First-principles data

1. lanthanum lutetium oxide in R-3c: MACE-MPA-0 (machine-learned potential) cell volume (hexagonal axes, Z = 6) 442.6 Å³, volume per atom 14.75 Å³
2. Sc12Ir3Br16 in P-1: r²SCAN+rVV10 cell volume 856.8 Å³, number of atoms in the cell 31
3. MgCo2B2 in I4/mmm: MACE-MPA-0 (machine-learned potential) cell volume 97.15 Å³, number of formula units Z 2
4. In3Al3GaP2As5 in Cm: DFT-HSE06 cell volume (Z = 2) 682.8 Å³
5. SnGeSi4O12 in C2: rigid-ion Morse (force field) cell volume (36 atoms) 509.3 Å³
6. Ba4As3 in I-43d: r²SCAN+rVV10 cell volume (28 atoms) 974.1 Å³, volume per atom 34.79 Å³
7. scandium dioxide in C2/m: DFT-r2SCAN cell volume (Z = 4) 126.5 Å³
8. IrCu4Al2 in R-3m: DFT-PBEsol cell volume (hexagonal axes, 21 atoms) 270.1 Å³
9. LiScRhPt in F-43m: DFT-HSE06 cell volume (16 atoms) 238.3 Å³, volume per atom 14.89 Å³
10. Ta11Cr in Cmmm: PET-OMat-S (machine-learned potential) cell volume (Z = 2) 426.1 Å³
11. Fr4ZnAs2 in R-3m: DFT-HSE06 cell volume (hexagonal axes, Z = 3) 1023 Å³
12. Au4CaSb2 in R-3m: r²SCAN+rVV10 cell volume (hexagonal axes, 21 atoms) 462.3 Å³
13. Ag3Cu3Sn2 in Pm: MACE-MPA-0 (machine-learned potential) cell volume (8 atoms) 135.5 Å³, volume per atom 16.94 Å³
14. NiCu4 in I4/m: DFT-HSE06 cell volume (10 atoms) 115.9 Å³, volume per atom 11.59 Å³
15. ε-iron: EAM (force field) cell volume (2 atoms) 23.43 Å³, volume per atom 11.71 Å³
16. Ga2Al2PAs3 in P3m1: DFT-r2SCAN cell volume 177.7 Å³, number of formula units Z 1